DFT results

When the Sc_Y defect in YIrGa [Pnma, No. 62] (1 out of 8) is calculated with DFT (PBEsol), the energy of substitution is 0.1 eV.
We ran r2SCAN meta-GGA on Rh3Pt4 [Immm] and found that its worst-axis ρ0λ is 5.44 ×10⁻¹⁶ Ω m² and its degree of spin polarization of the current is -8 %.
When C4H7N3Se2 [P21/c, No. 14] is calculated with rVV10, the lowest zone-center optical phonon frequency (negative if imaginary) is 17.09 cm⁻¹.
We ran r²SCAN0 on MgCdTe2 [R3m] (-3% uniaxial strain along [0001]) and found that its theoretical minimum direct band gap is 2.995 eV.
When CdSn2ZnO4 [Imm2, No. 44] is calculated with AK13, the theoretical band gap is 1.8 eV.
We ran r2SCAN meta-GGA on Mg2TiIn4 [I4/mmm, No. 139] and found that its ε1 at 633 nm is -1.1 and its imaginary dielectric function ε2(633 nm) is 32.
When TiNiCuIn [F-43m, No. 216] is calculated with r2SCAN meta-GGA, the G-modulus is 52.3 GPa, the E is 141 GPa, the transverse contraction ratio is 0.34, the crystallographic density Dx is 8.23 g/cm^3, the bulk modulus (K) is 150 GPa and the universal elastic anisotropy (AU) is 1.7.
When TaRhCu [Ama2, No. 40] is calculated with r2SCAN meta-GGA, the imaginary part of the dielectric constant due to interband transitions at 0.5 eV is 39, the imaginary part of the dielectric constant due to interband transitions at 0.75 eV is 36, the imaginary part of the dielectric constant due to interband transitions at 1 eV is 30, the imaginary part of the dielectric constant due to interband transitions at 1.25 eV is 24, the imaginary part of the dielectric constant due to interband transitions at 1.5 eV is 19 and the imaginary part of the dielectric constant due to interband transitions at 2 eV is 20.
When NaInP2S7 [C2] is calculated with HSE06 hybrid DFT, the theoretical smallest direct gap is 3.01 eV and the theoretical Eg (with SOC) is 3.00 eV.
When monoclinic Ga2O3 is calculated with r2SCAN meta-GGA, the O rms vibrational amplitude per axis at 0 K is 5.2 pm, the O rms vibrational amplitude per axis at 300 K is 7.2 pm, the Ga rms vibrational amplitude per axis at 0 K is 3.6 pm and the Ga rms vibrational amplitude per axis at 300 K is 6.3 pm.
We ran HSE06 + SOC on IrS2 [Pnma, No. 62] and found that its relaxation-time-normalized electrical conductivity of the undoped crystal at 600 K is 0.00020 ×10¹⁸ per Ω m s and its relaxation-time-normalized electrical conductivity of the undoped crystal at 900 K is 0.012 ×10¹⁸ per Ω m s.
When Sc3Hf2Hg2B8 [P-3m1, No. 164] is calculated with r2SCAN meta-GGA, the cell volume per atom is 12 Å3/atom.
When LuNi4B [P6/mmm, No. 191] is calculated with r2SCAN meta-GGA, the G-modulus is 86.6 GPa, the E is 224 GPa, the transverse contraction ratio is 0.30, the crystallographic density Dx is 9.85 g/cm^3, the bulk modulus (K) is 183 GPa and the universal elastic anisotropy (AU) is 0.05.
When electrons in VO2F [Pnma] is calculated with HSE06 + SOC, the maximum power factor divided by relaxation time at 300 K is 11 ×10¹⁰ W/(m K² s), the maximum power factor divided by relaxation time at 600 K is 19 ×10¹⁰ W/(m K² s) and the maximum power factor divided by relaxation time at 900 K is 18 ×10¹⁰ W/(m K² s).
When Ni3S2 [Cmcm, No. 63] is calculated with r2SCAN meta-GGA, the plasma frequency is 2.78 eV, the rms band velocity at the Fermi level is 2.69 ×10⁵ m/s, the λ × ρ0 is 18.4 ×10⁻¹⁶ Ω m², the lowest plasma frequency ωp is 2.11 eV, the maximum Drude plasma frequency is 3.11 eV and the best-axis ρλ is 15.1 ×10⁻¹⁶ Ω m².
When p-type transport in K2NaInAs2 [Ibam, No. 72] is calculated with r²SCAN + SOC (remark: The undoped crystal's own electrons and holes change the coefficient by 10 μV/K or more up to 10¹⁸ per cm³ at 900 K, and the second set's often at heavier doping and lower temperature too. Those values hang on the gap, and on giving electrons and holes the same relaxation time. r2SCAN usually makes a gap too narrow. HSE06 gives these bands a gap of 1.37 eV), the Seebeck coefficient S at T = 300 K and doping concentration 1e+18 cm⁻³ is 557 μV K⁻¹, the Seebeck coefficient S at T = 300 K and doping concentration 1e+19 cm⁻³ is 360 μV K⁻¹, the Seebeck coefficient S at T = 300 K and doping concentration 1e+20 cm⁻³ is 169 μV K⁻¹ and the Seebeck coefficient S at T = 300 K and doping concentration 1e+21 cm⁻³ is 46 μV K⁻¹.